First-principles data

formula & symmetry & system & theory & remark & result \\
\hline
PSrTe3 & P21/c & point defect V_{Sr} & HSE06 & further charges may be stable & (0/2−) charge transition level above the VBM 0.65 eV; (0/2−) charge transition level below the CBM 1.20 eV \\
Sr2SnO4 & Cmce & interstitial H & r²SCAN with HSE06 band edges & - & (+/−) charge transition level above the VBM 3.66 eV; (+/−) charge transition level below the CBM 0.95 eV \\
cubic Hf3N4 & I-43d & P on N's site & r²SCAN with HSE06 band edges & - & (2+/0) charge transition level above the VBM 0.50 eV; (2+/0) charge transition level below the CBM 1.45 eV \\
amorphous La2Hf2O7 & - & Pb on Hf's site, mean over sites & HSE06 & this method failed its lab check; a learned potential made the glass; the carrier often lies away from the defect & (+/0) charge transition level above the VBM 0.74 eV; (+/0) charge transition level below the CBM 4.59 eV \\
β-Ga2O3 & C2/m & Be on Ga's site next to interstitial Ga & r2SCAN & Be_Ga–Ga_i(+2) has rearranged away from the named sites; the host may rearrange around Be_Ga–Ga_i(0); at or just beyond a band edge in HSE06 & (2+/0) charge transition level above the VBM 3.44 eV \\
indium(III) phosphide (InP) & - & (S_{P}–V_{P}) defect complex & HSE06 & the host may rearrange around S_P–v_P(0) & (2+/0) charge transition level above the VBM 0.83 eV; (2+/0) charge transition level below the CBM 0.52 eV \\
C-type scandia & - & (Mg_{Sc}–V_{Sc}) defect complex & PBE0 & Mg_Sc–v_Sc(-4) may not be converged & (−/4−) charge transition level above the VBM 2.54 eV \\
beta-strontium cyanamide & R-3m & point defect N_{i} & HSE06 & - & (+/0) charge transition level above the VBM 0.94 eV; (+/0) charge transition level below the CBM 3.44 eV; (0/−) charge transition level above the VBM 2.15 eV; (0/−) charge transition level below the CBM 2.23 eV; (−/2−) charge transition level above the VBM 3.75 eV; (−/2−) charge transition level below the CBM 0.64 eV \\
alpha-Al4C4Si & - & point defect B_{Si} & r²SCAN with HSE06 band edges & further charges may be stable & (0/−) charge transition level above the VBM 0.47 eV; (0/−) charge transition level below the CBM 1.46 eV \\
zinc-blende GeSi & - & (Sn_{Ge}–V_{Ge}) defect complex, ordered alloy phase & HSE06 & Sn_Ge–v_Ge(-1) can rearrange into a lower defect; Sn_Ge–v_Ge(-2) can rearrange into a lower defect & (−/2−) charge transition level above the VBM 0.98 eV; (−/2−) charge transition level below the CBM 0.12 eV \\
Ga7N8Sc & Cm & point defect V_{Ga}, crystallographic site 4b, atomic coordinates (0.34, 0.25, 0.17) & HSE06 & further charges may be stable & (2−/3−) charge transition level above the VBM 2.43 eV; (2−/3−) charge transition level below the CBM 0.96 eV \\
B2BiO6Sc & R-3 & point defect Ni_{Sc} & r²SCAN with HSE06 band edges & - & (+/0) charge transition level above the VBM 1.02 eV; (+/0) charge transition level below the CBM 4.11 eV; (0/−) charge transition level above the VBM 1.07 eV; (0/−) charge transition level below the CBM 4.06 eV; (−/3−) charge transition level above the VBM 4.67 eV; (−/3−) charge transition level below the CBM 0.45 eV \\
Bi2Te3 & C2/m & interstitial Bi & DD-RSH-CAM & further charges may be stable; From another starting structure this defect rearranged the whole cell, so a lower form exists, its energies are upper limits, and its levels may be wrong & (3+/+) charge transition level above the VBM 0.38 eV; (3+/+) charge transition level below the CBM 0.04 eV; (+/0) charge transition level above the VBM 0.41 eV; (+/0) charge transition level below the CBM 0.00 eV \\
AlBeLa3S7 & P63 & point defect Mg_{La} & HSE06 & - & (+/−) charge transition level above the VBM 0.74 eV; (+/−) charge transition level below the CBM 2.26 eV \\
bixbyite indium(III) oxide & - & (N_{O}–V_{In}) defect complex & PBE0 & - & (4+/2+) charge transition level above the VBM 1.39 eV; (2+/0) charge transition level above the VBM 2.76 eV \\
L-FMg2N & - & point defect O_{N} & r²SCAN with HSE06 band edges & - & (+/0) charge transition level above the VBM 3.56 eV; (+/0) charge transition level below the CBM 0.04 eV \\
pucherite (BVO) & - & point defect v_{Bi} & HSE06 & further charges may be stable & (3+/2+) charge transition level above the VBM 0.69 eV; (3+/2+) charge transition level below the CBM 3.05 eV; (2+/+) charge transition level above the VBM 0.87 eV; (2+/+) charge transition level below the CBM 2.87 eV; (+/3−) charge transition level above the VBM 1.12 eV; (+/3−) charge transition level below the CBM 2.61 eV \\
CuEr3S7Sn & P63 & point defect F_{S}, Wyck. 6c, x/a = 0.12, y/b = 0.26, z/c = 0.59 & HSE06 & 4f levels left out & (+/−) charge transition level above the VBM 1.97 eV; (+/−) charge transition level below the CBM 0.52 eV \\
Ag2BaF2SrTe2 & P4mm & point defect O_{F} & HSE06 & - & (0/−) charge transition level above the VBM 0.07 eV; (0/−) charge transition level below the CBM 2.22 eV \\
Se4Y2Zn spinel & - & point defect V_{Y} & r²SCAN+rVV10 with HSE06 band edges & further charges may be stable & (3+/+) charge transition level above the VBM 0.20 eV; (3+/+) charge transition level below the CBM 0.86 eV \\
Bi4S5Se & C2/m & point defect V_{Se} & r²SCAN+rVV10 with HSE06 band edges & further charges may be stable & (2+/0) charge transition level above the VBM 0.39 eV; (2+/0) charge transition level below the CBM 0.60 eV \\
Rh2Se4Zn & Fd-3m & point defect Mn_{Rh} & r²SCAN with HSE06 band edges & - & (+/0) charge transition level above the VBM 0.58 eV; (+/0) charge transition level below the CBM 0.75 eV \\
Pr4Ga2O9 & P21/c & Cl on O's site, site 4e at 0.42 0.0 0.11 & HSE06 & 4f levels left out & (+/−) charge transition level above the VBM 4.36 eV; (+/−) charge transition level below the CBM 0.79 eV \\
β-silicon nitride & - & (V_{Si}–O_{i}) defect complex & HSE06 & v_Si–O_i(-4) may not be converged; v_Si–O_i can rearrange into a lower defect & (3−/4−) charge transition level above the VBM 3.42 eV; (3−/4−) charge transition level below the CBM 2.35 eV \\
Mg2InSbN4 & Pmn21 & Mg on In's site & HSE06 & - & (0/−) charge transition level above the VBM 0.41 eV; (0/−) charge transition level below the CBM 1.84 eV \\
monoclinic hafnia & - & (Nb_{Hf}–V_{Hf}) defect complex & PBE0 & Nb_Hf–v_Hf(-4) may not be converged; Nb_Hf–v_Hf(-5) may not be converged; Nb_Hf–v_Hf can rearrange into a lower defect; at or just beyond a band edge in HSE06 & (4−/5−) charge transition level above the VBM 6.03 eV; (4−/5−) charge transition level below the CBM 0.42 eV \\
HfSiO4 & I41/amd & interstitial As & HSE06 & - & (5+/3+) charge transition level above the VBM 1.87 eV; (5+/3+) charge transition level below the CBM 5.36 eV; (3+/+) charge transition level above the VBM 3.30 eV; (3+/+) charge transition level below the CBM 3.93 eV; (+/0) charge transition level above the VBM 4.19 eV; (+/0) charge transition level below the CBM 3.04 eV \\
bulk Janus 2H-molybdenum sulfide selenide & - & point defect F_{Se} & r²SCAN+rVV10 with HSE06 band edges & - & (+/0) charge transition level above the VBM 0.54 eV; (+/0) charge transition level below the CBM 0.82 eV; (0/−) charge transition level above the VBM 1.32 eV; (0/−) charge transition level below the CBM 0.04 eV \\
Cu8Se6Si & Pmn21 & point defect Ni_{Cu}, crystallographic site 4b, atomic coordinates (0.19, 0.0, 0.21) & r²SCAN with HSE06 band edges & further charges may be stable; By its imaginary polar vibration the perfect crystal would distort at 0 K, and these numbers are for the undistorted form & (0/−) charge transition level above the VBM 1.00 eV; (0/−) charge transition level below the CBM 0.29 eV \\
Ag2SO3 & P21/c & Cd on Ag's site, site 4e at 0.37 0.11 0.56 & DD-RSH-CAM & - & (+/0) charge transition level above the VBM 3.17 eV; (+/0) charge transition level below the CBM 1.55 eV; (0/−) charge transition level above the VBM 3.25 eV; (0/−) charge transition level below the CBM 1.47 eV \\
CdGeO5Pt & C2/c & point defect In_{Cd} & DD-RSH-CAM & further charges may be stable & (+/−) charge transition level above the VBM 2.38 eV; (+/−) charge transition level below the CBM 1.03 eV \\
amorphous ZrO2 & - & C on O's site, mean over sites & HSE06 & this method failed its lab check; a learned potential made the glass; often metastable & (0/−) charge transition level above the VBM 3.44 eV; (0/−) charge transition level below the CBM 1.77 eV; (+/−) charge transition level above the VBM 3.31 eV; (+/−) charge transition level below the CBM 1.90 eV \\